Simulation summary

Compound & Space group & Functional & Result \\
\hline
LaNaTe$_{2}$ & P$\bar{3}$m1 & PET-OMat-S (machine-learned potential) & unit cell volume 143.4 Å³; number of atoms in the cell 4 \\
Rb4Au4SeS3 & Imm2 & PBEsol & unit cell volume 720.3 Å³; number of atoms in the cell 24 \\
Nb$_{2}$CN & Pmmn & PBEsol & unit cell volume (8 atoms) 86.25 Å³ \\
AuCsO & Cmcm & r2SCAN+D3(BJ) & volume of the conventional unit cell (12 atoms) 357.8 Å³; volume per atom 29.82 Å³ \\
AlIn$_{3}$NP$_{3}$ & P3m1 & MS-B86bl & volume of the conventional unit cell (Z = 1) 176.9 Å³ \\
Ba2HfTiO6 & Fm-3m & PBE & cell volume 553.1 Å³; number of formula units Z 4 \\
Al$_{3}$Ru$_{6}$NbTi$_{2}$ & P$\bar{3}$m1 & r2SCAN+SOC & volume of the unit cell 169.2 Å³; number of formula units Z 1; volume per atom 14.10 Å³ \\
Cu$_{13}$Pd$_{2}$ & P$\bar{1}$ & r²SCAN & volume of the conventional unit cell (Z = 1) 179.4 Å³ \\
Sr3AsN & Imma & r2SCAN+rVV10 & unit-cell volume 519.6 Å³; number of atoms in the cell 20; volume per atom 25.98 Å³ \\
LaYO2(C2O4) & Cm & HSE06 & unit-cell volume (20 atoms) 255.8 Å³ \\
ordered Nb$_{3}$Al$_{0.5}$Ga$_{0.5}$ & Amm2 & SevenNet-0 (machine-learned potential) & unit cell volume 282.4 Å³; number of atoms in the cell 16 \\
PtRh$_{5}$TaTi & Pmm2 & HSE06 & conventional cell volume 113.3 Å³; number of formula units Z 1; volume per atom 14.16 Å³ \\
VBa$_{2}$Se$_{4}$ & P2$_{1}$/m & r2SCAN+rVV10 & unit cell volume (14 atoms) 421.1 Å³ \\
LuLa$_{3}$O$_{6}$ & Pm & PBE & cell volume V 160.2 Å³; number of formula units Z 1 \\
Zn2Hg3Te5 & I-4m2 & Stillinger-Weber (force field) & unit-cell volume 629.0 Å³; number of atoms in the cell 20; volume per atom 31.45 Å³ \\
Cu4CdMgSn2S8 & P-42m & PET-OMat-S (machine-learned potential) & unit cell volume 342.0 Å³; number of atoms in the cell 16 \\
RhLi$_{2}$Si$_{3}$ & P6$_{3}$/mmc & PBE & unit cell volume (12 atoms) 171.5 Å³ \\
TlHo$_{2}$As$_{3}$O$_{12}$ & Fddd & r2SCAN+rVV10 & unit cell volume (Z = 8) 1845 Å³ \\
Pt3Ge & I4/mcm & r²SCAN & unit cell volume (16 atoms) 244.6 Å³; volume per atom 15.29 Å³ \\
FeNi & P$\bar{6}$m2 & SevenNet-0 (machine-learned potential) & volume of the unit cell 22.35 Å³; number of formula units Z 1 \\
TlMn3Fe4O12 & C2/m & PBE+U & volume of the conventional unit cell (Z = 2) 430.4 Å³; volume per atom 10.76 Å³ \\
HgLi$_{4}$S$_{3}$ & Amm2 & HSEsol & volume of the unit cell (32 atoms) 582.1 Å³ \\
Pt$_{3}$NiTl$_{2}$Se$_{6}$ & P$\bar{3}$m1 & r²SCAN & conventional cell volume 274.3 Å³; number of atoms in the cell 12 \\
CdAl$_{7}$Ir$_{2}$Ba$_{2}$ & P2/m & r²SCAN & cell volume 268.6 Å³; number of formula units Z 1; volume per atom 22.39 Å³ \\
Au$_{2}$Rb$_{2}$Cs$_{2}$HCl & P2/m & PET-OMat-S (machine-learned potential) & unit-cell volume (Z = 1) 336.3 Å³ \\
Ga$_{2}$In$_{2}$AsPSb$_{2}$ & Pm & PET-OMat-S+D3(BJ) (machine-learned potential) & unit cell volume 223.6 Å³; number of formula units Z 1; volume per atom 27.96 Å³ \\
PbInSb$_{2}$ & R$\bar{3}$m & LAK & unit-cell volume (hexagonal axes, Z = 3) 389.0 Å³; volume per atom 32.42 Å³ \\
SnIrTa & P4$_{2}$/mmc & r²SCAN & unit-cell volume 358.4 Å³; number of atoms in the cell 18; volume per atom 19.91 Å³ \\
RbNa2ReO4 & I-4 & HSE06 & conventional cell volume (16 atoms) 272.5 Å³; volume per atom 17.03 Å³ \\
Ga$_{3}$Zr$_{4}$C$_{6}$ & P6$_{3}$/mmc & r²SCAN & conventional cell volume (26 atoms) 328.6 Å³ \\
AlGa$_{2}$PSe$_{3}$ & Cm & r²SCAN & unit-cell volume 329.7 Å³; number of atoms in the cell 14 \\
PbW$_{12}$V & P4/nmm & r²SCAN & volume of the conventional unit cell 938.6 Å³; number of atoms in the cell 56 \\